Computed values

Crystal; Space group; Theory; Remark; Result; experiment
Zn12AuMg16; Cm, monoclinic; r2SCAN; -; "energy above hull 46 meV/atom; cohesive energy 1.79 eV/atom; states at Fermi level 0.31 per eV per atom; unenhanced Sommerfeld coefficient 21.2 mJ/(mol K²); density 4.37 g/cm³; formation energy with spin-orbit coupling -0.118 eV/atom"; -
Mn3Ge5; P-4n2, tetragonal; r2SCAN; -; "energy above hull 151 meV/atom; cohesive energy 3.60 eV/atom; states at Fermi level 0.56 per eV per atom; unenhanced Sommerfeld coefficient 10.64 mJ/(mol K²); density 7.28 g/cm³"; -
Ga2Mg2Ca; C2/m, monoclinic; r2SCAN; -; "energy above hull 51 meV/atom; cohesive energy 2.55 eV/atom; states at Fermi level 0.39 per eV per atom; unenhanced Sommerfeld coefficient 4.60 mJ/(mol K²); density 3.24 g/cm³"; -
α2-trititanium aluminide (Ti3Al); -; r2SCAN; -; "energy above hull 0.0 meV/atom; cohesive energy 4.71 eV/atom; states at Fermi level 0.53 per eV per atom; unenhanced Sommerfeld coefficient 5.00 mJ/(mol K²); density 4.28 g/cm³"; density 4.15 g/cm³ (α2 (DO19))
InNiMg2; P6_3/mmc, hexagonal; r2SCAN; -; "energy above hull 3 meV/atom; cohesive energy 2.79 eV/atom; states at Fermi level 0.37 per eV per atom; unenhanced Sommerfeld coefficient 3.48 mJ/(mol K²); density 5.03 g/cm³"; -
Sc8Ge3PTe4; R-3m, rhombohedral; r2SCAN; -; "energy above hull 19 meV/atom; cohesive energy 4.81 eV/atom; states at Fermi level 0.21 per eV per atom; unenhanced Sommerfeld coefficient 7.8 mJ/(mol K²); density 5.05 g/cm³; formation energy with spin-orbit coupling -1.284 eV/atom"; -
HgPbO3; R-3, rhombohedral; r2SCAN; -; "energy above hull 37 meV/atom; cohesive energy 3.06 eV/atom; states at Fermi level 0.05 per eV per atom; unenhanced Sommerfeld coefficient 0.65 mJ/(mol K²); density 10.43 g/cm³; formation energy with spin-orbit coupling -0.648 eV/atom"; -
AuAs3; Pmm2; r2SCAN; -; "energy above hull 120 meV/atom; cohesive energy 2.92 eV/atom; states at Fermi level 0.31 per eV per atom; unenhanced Sommerfeld coefficient 2.96 mJ/(mol K²); density 8.76 g/cm³; formation energy with spin-orbit coupling 0.087 eV/atom"; -
Ba2AgAu4Ge3; P-4m2; r2SCAN; -; "energy above hull 23 meV/atom; cohesive energy 3.73 eV/atom; states at Fermi level 0.41 per eV per atom; unenhanced Sommerfeld coefficient 9.6 mJ/(mol K²); density 9.99 g/cm³; formation energy with spin-orbit coupling -0.514 eV/atom"; -
Pd3IrSc2Ge4; P-4m2, tetragonal; r2SCAN; -; "energy above hull 130 meV/atom; cohesive energy 4.94 eV/atom; states at Fermi level 0.49 per eV per atom; unenhanced Sommerfeld coefficient 11.6 mJ/(mol K²); density 8.63 g/cm³; formation energy with spin-orbit coupling -0.640 eV/atom"; -
UCoS3; Pnma, orthorhombic; r2SCAN; -; "energy above hull 20 meV/atom; cohesive energy 5.09 eV/atom; states at Fermi level 0.28 per eV per atom; unenhanced Sommerfeld coefficient 3.25 mJ/(mol K²); density 7.24 g/cm³; formation energy with spin-orbit coupling -1.280 eV/atom"; -
Sn3Hf5N; P6_3/mcm, hexagonal; r2SCAN; -; "energy above hull 0.0 meV/atom; cohesive energy 5.93 eV/atom; states at Fermi level 0.40 per eV per atom; unenhanced Sommerfeld coefficient 8.55 mJ/(mol K²); density 12.2 g/cm³; formation energy with spin-orbit coupling -0.780 eV/atom"; -
AuTm; Cmcm, orthorhombic; r2SCAN; 4f levels left out; "energy above hull 0.0 meV/atom; states at Fermi level 0.67 per eV per atom; unenhanced Sommerfeld coefficient 3.14 mJ/(mol K²); density 13.49 g/cm³; formation energy with spin-orbit coupling -1.016 eV/atom"; -
Co4LaNaP4; P4/mmm, tetragonal; r2SCAN; -; "energy above hull 8 meV/atom; cohesive energy 4.51 eV/atom; states at Fermi level 0.52 per eV per atom; unenhanced Sommerfeld coefficient 12.3 mJ/(mol K²); density 5.91 g/cm³"; -
Ni9FeCr2; P4/mmm, tetragonal; r2SCAN; -; "energy above hull 21 meV/atom; cohesive energy 4.48 eV/atom; states at Fermi level 0.96 per eV per atom; unenhanced Sommerfeld coefficient 27.1 mJ/(mol K²); density 8.67 g/cm³"; -
Au3Cu2Ge; P4/mmm, tetragonal; r2SCAN; -; "energy above hull 105 meV/atom; cohesive energy 3.59 eV/atom; states at Fermi level 0.27 per eV per atom; unenhanced Sommerfeld coefficient 3.78 mJ/(mol K²); density 13.88 g/cm³; formation energy with spin-orbit coupling 0.058 eV/atom"; -
AgSbSe2; Cm; r2SCAN+rVV10; -; "energy above hull 32 meV/atom; cohesive energy 3.04 eV/atom; states at Fermi level 0.02 per eV per atom; unenhanced Sommerfeld coefficient 0.20 mJ/(mol K²); density 6.59 g/cm³; formation energy with spin-orbit coupling -0.194 eV/atom"; "AgSbSe2 (Fm-3m): formation enthalpy -91 kJ/mol (298 K, EMF); AgSbSe2 (halite, Fm-3m): density 6.6 g/cm³"
Y4Ge2SeS; P2/m; r2SCAN; -; "energy above hull 32 meV/atom; cohesive energy 5.37 eV/atom; states at Fermi level 0.14 per eV per atom; unenhanced Sommerfeld coefficient 2.72 mJ/(mol K²); density 5.21 g/cm³"; -
CoMoTi4; Cmmm, orthorhombic; r2SCAN; -; "energy above hull 60 meV/atom; cohesive energy 4.97 eV/atom; states at Fermi level 0.59 per eV per atom; unenhanced Sommerfeld coefficient 8.40 mJ/(mol K²); density 6.14 g/cm³"; -
Ga7Au12Ba2; P-3, trigonal; r2SCAN; -; "energy above hull 55 meV/atom; cohesive energy 3.48 eV/atom; states at Fermi level 0.42 per eV per atom; unenhanced Sommerfeld coefficient 20.6 mJ/(mol K²); density 12.26 g/cm³; formation energy with spin-orbit coupling -0.390 eV/atom"; -
ZnMg3Li; Cmcm, orthorhombic; r2SCAN; -; "energy above hull 13 meV/atom; cohesive energy 1.74 eV/atom; states at Fermi level 0.23 per eV per atom; unenhanced Sommerfeld coefficient 2.70 mJ/(mol K²); density 2.57 g/cm³"; -
InZn10Mg; Pmmm, orthorhombic; r2SCAN; -; "energy above hull 80 meV/atom; cohesive energy 1.54 eV/atom; states at Fermi level 0.30 per eV per atom; unenhanced Sommerfeld coefficient 8.5 mJ/(mol K²); density 6.67 g/cm³"; -
AlTaMn2; P4/mmm, tetragonal; r2SCAN; -; "energy above hull 82 meV/atom; cohesive energy 4.66 eV/atom; states at Fermi level 0.59 per eV per atom; unenhanced Sommerfeld coefficient 5.52 mJ/(mol K²); density 8.88 g/cm³; formation energy with spin-orbit coupling -0.163 eV/atom"; -
InPt6Y; P4/mmm, tetragonal; r2SCAN; -; "energy above hull 0.0 meV/atom; cohesive energy 5.83 eV/atom; states at Fermi level 0.73 per eV per atom; unenhanced Sommerfeld coefficient 13.76 mJ/(mol K²); density 17.09 g/cm³; formation energy with spin-orbit coupling -0.709 eV/atom"; -